crystal	symmetry	theory	result
PdICl	Pc, #7	r2SCAN+rVV10	unit cell volume (6 atoms) 160.7 Å³
Na₂LiNiH₆	Fm3̄m, #225	DFT-PBE	cell volume (40 atoms) 362.0 Å³
Sc₂InN₃	Immm, #71	PET-OMAD-S (machine-learned potential)	unit cell volume (12 atoms) 139.4 Å³
ordered RuGe₀.₂₅Si₀.₇₅	R3, #146	DFT-PBE	unit cell volume (hexagonal axes, 24 atoms) 327.0 Å³